Simulation summary

According to HSE06 hybrid DFT, MnOF (Imma) has a calculated direct gap E_g^dir of 3.47 eV. At the r2SCAN meta-GGA level, ZrPd6Cu (P4/mmm) shows a zirconium 4d occupation number per atom of 2.7, a normalized first moment of the occupied Zr 4d projected density of states about E_F of -3.10 eV, a palladium 4d occupation number per atom of 9.3, a normalized first moment of the occupied Pd 4d projected density of states about E_F of -2.76 eV, a copper 3d occupation number per atom of 9.8 and a normalized first moment of the occupied Cu 3d projected density of states about E_F of -1.99 eV. At the ensemble Monte Carlo (on r2SCAN's valleys corrected by HSE06) level, 4H-GaP (bands: hse06, direction: fastest, kelvin: 300, field: 100, length: 50) shows a maximum electron drift velocity of 1.16 10⁷ cm/s, an E-field to attain 90% of max. electron velocity of 62 kV/cm, a drop in electron drift velocity from its peak to its value at twice the peak field of 12 %, an electron drift velocity at 100 kV/cm of 1.16 10⁷ cm/s, an average carrier energy for electrons under a 100 kV/cm applied field of 0.164 eV and an average electron transit velocity for the first 50 nm traveled in a 100 kV/cm field of 1.27 10⁷ cm/s. According to r2SCAN+rVV10, NbV2Se6 (P-31m) has a volumetric mass density of 5.76 g/cm3, an energy above the convex hull of competing phases of 30 meV/atom, an E_coh of 4.52 eV atom⁻¹ and a D(E_F) of 0.38 per eV per atom. At the r2SCAN with HSE06 band edges level, a germanium-on-zinc antisite defect in kesterite Cu2ZnGeS4 (I-4) (optimal growth conditions for forming the defect) (remark: further charges may be stable) shows an E_form at the VBM (q = +2) of -0.25 eV, an E_form at the VBM (q = +1) of 0.42 eV and an E_form at the VBM (q = 0) of 1.34 eV. According to r2SCAN meta-GGA, Ta2RuSi2 (P4/mbm) has a reflectivity for light of wavelength 450 nm of 49 %, a reflectivity for light of wavelength 550 nm of 50 %, a reflectivity for light of wavelength 633 nm of 51 % and a reflectivity for light of wavelength 650 nm of 51 %. According to r2SCAN meta-GGA, CeNiZn (P-62m) has a volume of 18.0 Å3/atom. According to r2SCAN+rVV10, C12H12Br6N6Re (P-1) has a formation energy relative to the convex hull of 248 meV/atom, an E_coh of 4.59 eV atom⁻¹, a volumetric mass density of 3.06 g/cm3 and a ΔE_f with SOC of -0.097 eV atom⁻¹. At the r2SCAN+rVV10 level, a stack of two Ni2SbTe2 monolayers shows an interlayer normal stiffness of 45.4 GPa/nm, a shear stiffness of 29.2 GPa/nm and an interlayer distance between facing atomic planes of 2.974 Å. According to r2SCAN+rVV10, KAg2LaCl6 (R3) has a volume of 27.7 Å3/atom. According to r2SCAN meta-GGA, a sulfur-on-oxygen substitution (6-fold site) in Sr6NbO8 (I4/mmm) (on 1 of 16 sublattice sites) has a density of states N(E) averaged over approximately E_F ± 0.4 eV of 0.435 states/eV per atom. According to PBEsol + SOC, Mg4RhPtSi2 (P-6m2) has a Drude plasma frequency in the a direction of 5.8 eV and a plasma frequency ω_p along c of 0.97 eV. According to vdW-DF-cx, wurtzite InP (P63mc) (+4.5% shear strain between [11-20] and [0001]) has a strain-induced change in total energy of 4.109 meV/atom and a shear stress of 1.115 GPa. At the r2SCAN+rVV10 with HSE06 band edges level, hydrogen at an interstitial site in CuAlP2Se6 (R3) (optimal growth conditions for forming the defect) shows an E_form at the VBM (q = +1) of 0.30 eV, an E_form at the VBM (q = 0) of 2.22 eV and an E_form at the VBM (q = -1) of 2.67 eV. According to r2SCAN+rVV10, I4/mmm Bi2O2Se(101) on R-3m SrUO4(01-12) has an ideal work of separation of 0.54 J/m², a minimum interfacial distance of 2.44 Å and an interface dipole Δ of 0.13 eV. According to HSE06 hybrid DFT, Ba2YAlSe5 (P-1) has a calculated direct gap E_g^dir of 2.82 eV and a calculated energy gap including spin-orbit interaction of 2.44 eV. At the r2SCAN+U level, Ba2VOF6 (Cc) shows a C11 of 101 GPa, a C12 of 43.4 GPa, a C13 of 40.1 GPa, a C22 of 96.8 GPa, a C23 of 48.2 GPa and a C33 of 109 GPa. At the r2SCAN meta-GGA level, HfTiV2Ge2 (I4mm) shows a Hf 5d PDOS at E_F (states/eV/Hf atom) of 0.36, a Ti 3d PDOS at E_F (states/eV/Ti atom) of 0.61, a V 3d PDOS at E_F (states/eV/V atom) of 0.53, a Ge 4s PDOS at E_F (states/eV/Ge atom) of 0.003 and a Ge 4p PDOS at E_F (states/eV/Ge atom) of 0.092. According to r2SCAN+U, Sr2Ti2O5 (Pbam) has a d ln M/d ln V of 0.17 and a bulk modulus of 116 GPa. According to MACE-MPA-0 (machine-learned potential), Ni2Co3Pd2 (C2/m) (remark: without LO-TO splitting) has a highest optical phonon frequency at Γ of 224 cm⁻¹. According to r2SCAN+rVV10 and r2SCAN, Lu2CdSe4 (Fd-3m) has a Fröhlich polaron constant α of conduction electrons of 0.818, an electron polaron binding energy E_p of 20 meV, an electron effective mass including polaronic renormalisation of 0.22 m_0, a hole Fröhlich coupling constant of 1.55, a hole polaron stabilization energy of 38 meV and an effective mass of the hole polaron of 1.1 m_0. At the DFT-LDA level, ZrTiPd2Si2 (I-4) shows a density of states N(E) averaged over approximately E_F ± 0.4 eV of 0.840 states/eV per atom. According to r2SCAN+rVV10 with HSE06 band edges, an iodine vacancy in TaOI2 (C2/m) (4i, frac. coords. 0.13 0 0.07, atomic μ fixed by the host's decomposition phases) (remark: further charges may be stable) has an E_form at the VBM (q = +1) of 0.36 eV. At the r2SCAN+rVV10 level, C12H12N2O8S (P-1) shows a formation energy relative to the convex hull of 184 meV/atom, an E_coh of 4.98 eV atom⁻¹ and a volumetric mass density of 1.76 g/cm3. According to r2SCAN meta-GGA, Ba3ZrSn2O9 (P-3m1) (T/K = 600) has a median MFP of heat-carrying phonons of 8.4 nm, a median heat-carrier speed of 3.1 km/s and a median phonon scattering time for heat-carrying modes of 3.5 ps. At the r2SCAN meta-GGA level, AuPO4 (C2/c) (T/K = 300) shows a median speed of heat-carrying phonons along the highest-κ direction of 2.3 km/s and a median phonon lifetime (heat-carrying modes, κ_max direction) of 33 ps. At the r2SCAN meta-GGA level, BaZrWO6 (P-31c) shows a Ba phonon band center of 84 cm⁻¹, a Zr phonon band center of 216 cm⁻¹, a W phonon band center of 179 cm⁻¹ and an O phonon band center of 439 cm⁻¹. According to r2SCAN meta-GGA, Lu2Cu(SO4)2(TeO3)2 (P-1) has an rms atomic displacement of lutetium per Cartesian direction at 0 K of 0.033 Å, an rms atomic displacement of copper per Cartesian direction at 0 K of 0.043 Å, an rms atomic displacement of tellurium per Cartesian direction at 0 K of 0.035 Å, an rms atomic displacement of sulfur per Cartesian direction at 0 K of 0.042 Å and an rms atomic displacement of oxygen per Cartesian direction at 0 K of 0.062 Å. At the r2SCAN meta-GGA level, Ba3Cu9Zn2 (Immm) shows a barium 5p occupation number per atom of 6.0, a normalized first moment of the occupied Ba 5p projected density of states about E_F of -14.02 eV, a copper 3d occupation number per atom of 9.8, a normalized first moment of the occupied Cu 3d projected density of states about E_F of -3.04 eV, a zinc 3d occupation number per atom of 10 and a normalized first moment of the occupied Zn 3d projected density of states about E_F of -7.52 eV. At the r2SCAN meta-GGA level, MoSI (F-43m) shows an average on-site IFC (Mo) of 367 N/m, an average on-site IFC (S) of 212 N/m and an average on-site IFC (I) of 92 N/m. According to r2SCAN meta-GGA, Ba2HoReO6 (Fm-3m) has an interband contribution to ε_2 at 3 eV of 0.12 and an interband contribution to ε_2 at 5 eV of 5.0. According to r2SCAN meta-GGA, BaRhSi3 (I4mm) has a mean atoms-in-molecules (AIM) basin volume for Ba of 22.8 Å3, a mean atoms-in-molecules (AIM) basin volume for Rh of 21.4 Å3 and a mean atoms-in-molecules (AIM) basin volume for Si of 17.6 Å3.